Calculated properties

Cs3Bi [Fm-3m] was studied in DFT-LDA, where its unit cell volume (16 atoms) equals 719.1 Å³.
NdAlTeO6 [P312] was studied in r²SCAN+rVV10, where its volume of the conventional unit cell (9 atoms) equals 112.5 Å³.
Within PET-MAD-S 1.6 (machine-learned potential), Ti3Ge [Pm-3m] is found to have a unit cell volume (Z = 1) of 64.11 Å³.
YAl3 [R-3m] was studied in PET-OMAD-S (machine-learned potential), where its unit cell volume (hexagonal axes, Z = 3) equals 226.2 Å³ and its volume per atom equals 18.85 Å³.
In3VO6 [Ia-3] was studied in r2SCAN meta-GGA, where its conventional cell volume equals 993.6 Å³ and its number of atoms in the cell equals 80.
Within PET-MAD-S 1.6 (machine-learned potential), Li2MgSiS4 [I-4] is found to have a unit cell volume of 324.3 Å³ and a number of atoms in the cell of 16.
dibarium nitride [R-3m] was studied in r²SCAN+D3(BJ), where its unit cell volume (hexagonal axes, 9 atoms) equals 311.9 Å³.
Within rigid-ion Morse (force field), ordered Mg0.4Zn0.6O [I4/mmm] is found to have a unit cell volume (20 atoms) of 184.8 Å³.
cesium trifluoride [R-3m] was studied in r2SCAN meta-GGA, where its unit cell volume (hexagonal axes, 12 atoms) equals 229.0 Å³.
TiS2 [Pbcn] was studied in DFT (PBEsol), where its volume of the unit cell (12 atoms) equals 219.0 Å³.
Cu4Ge [I4/m] was studied in r2SCAN meta-GGA, where its cell volume V (10 atoms) equals 121.6 Å³.
Within vdW-DF3-opt2, PdAu5 [Cmmm] is found to have a unit cell volume (Z = 2) of 204.0 Å³ and a volume per atom of 17.00 Å³.